Calculated properties

| crystal | symmetry | method | result |
|---|---|---|---|
| rhombohedral Sr3SbO6 | R-3 | DFT (r2SCAN) | Pugh's ratio B/G 3.01; speed of longitudinal sound waves 5.25 km/s; transverse speed of sound 2.52 km/s; Debye velocity 2.83 km/s; θ_D 331 K; glass limit of κ_lat 0.88 W/(m K) |
| tetragonal Y2RuIn | P4/mmm | DFT (r2SCAN) | B_0 81 GPa |